crystal & symmetry & system & theory & remark & result \\
\hline
C32H30Si2 & P-1 & - & r2SCAN+rVV10 & - & stiffness coefficient c45 1.1 GPa; stiffness coefficient c46 1.6 GPa; stiffness coefficient c56 -0.2 GPa \\
BiNiCrO5 & P-1 & - & HSE06 & - & size of the largest magnetic moment inside any nickel atomic sphere 1.71 μB; size of the largest magnetic moment inside any chromium atomic sphere 0.76 μB \\
CrAsO4 & Pnma & (010) surface, ending in half a plane of Cr over O & r2SCAN+U & - & surface energy σ 1.41 J/m2 \\
Bi3NbO7 & C222_1 & - & MACE-MPA-0 (machine-learned potential) & without LO-TO splitting & ω_max(Γ) 773 1/cm \\
Pt7Ni & Fm-3m & under biaxial strain of +2% in the (001) plane, other dimensions fixed & LDA & doubtful & magnetic moment per atom 0.20 μB/atom \\
Ge4Se3S & Pmn21 & Ag on Ge's site & a hydrogen-like model (on r2SCAN's band mass) & a hydrogen-like estimate & energy of the defect's acceptor level (E_VBM = 0) 0.00 eV; trap depth of the deepest defect level, relative to the nearest band edge 0.00 eV \\
CaPtAgAl5 & Imm2 & - & r²SCAN & - & shear modulus G 48.0 GPa; elastic modulus 122 GPa; ν 0.27; crystal density 5.33 g/cm³; bulk modulus 89.3 GPa; elastic anisotropy index Aᵁ 0.04 \\
Li3Zn2SbO6 & C2/m & point defect Vac_Sb & r2SCAN with HSE06 band edges & - & number of unpaired electrons per defect of charge -4 1; number of unpaired electrons per defect of charge -5 0.00 \\